Computed values

Q: What does SOGGA give for In2Ga3P4Sb (R3m)?
A: The bulk modulus B0 is 70 GPa.

Task: estimate the DFT-PBEsol result for YTlGeCl6 (P312, trigonal).
Answer: bulk modulus B0 17 GPa